According to r2SCANh, Cr2Mo2N5 (I4/mmm) has a unit cell volume (18 atoms) of 180.2 Å³.

According to r2SCAN, AgHgF3 (R3c) has a unit cell volume (hexagonal axes, Z = 6) of 436.5 Å³.

According to PBEsol, Ca2Si3 (Immm) has a conventional cell volume of 203.2 Å³ and a number of atoms in the cell of 10.

According to BEEF-vdW, HfTi2GeO8 (Imm2) has a conventional cell volume (Z = 2) of 265.2 Å³.

According to r2SCAN, LaNiGe3 (I4mm) has a cell volume of 187.4 Å³ and a number of formula units Z of 2.

According to HISS, Hg4AsP7 (P1) has a conventional cell volume of 276.7 Å³ and a number of atoms in the cell of 12.

According to r2SCAN, Zr2InB (R-3m) has a unit cell volume (hexagonal axes, Z = 3) of 235.8 Å³.

At the r2SCAN level, Cs2PtI6 (cesium hexaiodoplatinate(IV)) (Fm-3m) shows a volume of the unit cell (36 atoms) of 1548 Å³.

At the PBE level, PdPt3SiGe3 (Pm) shows a volume of the conventional unit cell (8 atoms) of 132.6 Å³.

According to PET-MAD-S 1.6 (machine-learned potential), W2SiN (P2) has a cell volume V (4 atoms) of 51.48 Å³.

According to r2SCAN+U, Rb2CoF4 (I4/mmm) has a volume of the unit cell (Z = 2) of 234.8 Å³.

According to r2SCAN+SOC, Sr2YAgSe4 (P2/m) has a volume of the conventional unit cell of 218.6 Å³, a number of formula units Z of 1 and a volume per atom of 27.33 Å³.

At the PBE level, HfMoSi (Pnma) shows a unit cell volume (12 atoms) of 199.0 Å³.

At the PET-OMAD-S+D3(BJ) (machine-learned potential) level, GeHf3O8 (P312) shows a unit cell volume of 629.6 Å³ and a number of formula units Z of 2.

According to LAK, BAl3N4 (P-43m) has a unit cell volume of 74.37 Å³ and a number of atoms in the cell of 8.

According to rev-vdW-DF2, Mn2As2Se5S3 (P1) has a volume of the unit cell (12 atoms) of 249.2 Å³.